First-principles data

formula  space group  functional  unit cell volume [Å³]  number of formula units Z
cubic GeTe  Fm-3m, cubic  MACE-MPA-0 (machine-learned potential)  217.0  4